Q: What does r2SCAN with HSE06 band edges give for Hg vacancy in AgHg2AlS4 (I-42m) (remark: further charges may be stable)?
A: The charge-state transition level (−/2−) referenced to the VBM is 0.66 eV and the charge-state transition level (−/2−) under the CBM is 0.90 eV.

Task: estimate the hybrid DFT (HSE06) result for H$_{i}$ in ordered MgTe$_{0.75}$S$_{0.25}$ (Pmn2$_1$).
Answer: charge-state transition level (+/−) referenced to the VBM 1.48 eV and charge-state transition level (+/−) under the CBM 1.85 eV

Q: What does DD-RSH-CAM give for F$_{i}$ in silver hexafluoroantimonate (Ia$\bar{3}$) (remark: further charges may be stable; From another starting structure this defect rearranged the whole cell, so a lower form exists, its energies are upper limits, and its levels may be wrong)?
A: The charge-state transition level (0/−) referenced to the VBM is 2.78 eV and the charge-state transition level (0/−) under the CBM is 4.55 eV.

Task: estimate the r2SCAN with HSE06 band edges result for Cl$_{O}$ in SbP$_5$O$_{14}$ (Pnma) (Wyckoff position 8d at (0.01, 0.63, 0.16)).
Answer: charge-state transition level (+/−) referenced to the VBM 3.26 eV and charge-state transition level (+/−) under the CBM 3.07 eV

Task: estimate the DD-RSH-CAM result for Li$_{Ca}$ in CaSc$_2$TiO$_6$ (R3).
Answer: charge-state transition level (+/0) referenced to the VBM 1.82 eV, charge-state transition level (+/0) under the CBM 4.82 eV, charge-state transition level (0/−) referenced to the VBM 1.84 eV and charge-state transition level (0/−) under the CBM 4.81 eV

Q: What does hybrid DFT (HSE06) give for N$_{O}$ in Sm(SeO$_3$)Cl (Pnma) (Wyckoff position 8d at (0.14, 0.58, 0.07)) (remark: 4f levels left out)?
A: The charge-state transition level (3+/2+) referenced to the VBM is 0.99 eV, the charge-state transition level (3+/2+) under the CBM is 5.06 eV, the charge-state transition level (0/−) referenced to the VBM is 2.30 eV and the charge-state transition level (0/−) under the CBM is 3.74 eV.

Task: estimate the DD-RSH-CAM result for H$_{i}$ in SbAsSe$_3$ (Pnma).
Answer: charge-state transition level (+/0) referenced to the VBM 0.84 eV and charge-state transition level (+/0) under the CBM 0.00 eV

Q: What does r2SCAN with HSE06 band edges give for Al on Si's site in TiFeRuSi (F-43m)?
A: The charge-state transition level (0/−) referenced to the VBM is 0.00 eV and the charge-state transition level (0/−) under the CBM is 1.37 eV.

Q: What does r2SCAN with HSE06 band edges give for N$_{O}$ in La$_2$Ag$_2$O$_2$TeSe (P4mm)?
A: The charge-state transition level (0/−) referenced to the VBM is 0.03 eV and the charge-state transition level (0/−) under the CBM is 2.02 eV.

Task: estimate the r2SCAN with HSE06 band edges result for H$_{i}$ in La$_5$O$_2$NS$_4$ (C2/m).
Answer: charge-state transition level (+/−) referenced to the VBM 1.70 eV and charge-state transition level (+/−) under the CBM 0.57 eV

Task: estimate the r2SCAN+rVV10 with HSE06 band edges result for Li$_{Hg}$ in CuHg$_2$AlTe$_4$ (Pmn2$_1$).
Answer: charge-state transition level (0/−) referenced to the VBM 0.03 eV and charge-state transition level (0/−) under the CBM 0.98 eV

Task: estimate the hybrid DFT (HSE06) result for O$_{i}$ in zinc metavanadate (Pbcn).
Answer: charge-state transition level (4+/2+) referenced to the VBM 0.63 eV, charge-state transition level (4+/2+) under the CBM 2.88 eV, charge-state transition level (2+/+) referenced to the VBM 1.37 eV, charge-state transition level (2+/+) under the CBM 2.14 eV, charge-state transition level (+/0) referenced to the VBM 1.59 eV and charge-state transition level (+/0) under the CBM 1.92 eV